First-principles data

PBEsol+DMFT predicts that monoclinic VTa2ZrS8 (P2/m, #10) has an electronic specific heat coefficient Cel/T of 48.49 mJ/(mol K²). PBEsol+DMFT gives tetragonal PdV8 (I4/mmm, #139) (at a pressure of 1.5 GPa) an electronic specific heat coefficient Cel/T of 27.288 mJ/(mol K²). PBEsol+DMFT predicts that cubic TiPH (F-43m, #216) has an electronic specific heat coefficient Cel/T of 2.931 mJ/(mol K²). PBEsol+DMFT predicts that Ni8CuAu3 (P-6m2) has an electronic specific heat coefficient Cel/T of 143.9 mJ/(mol K²).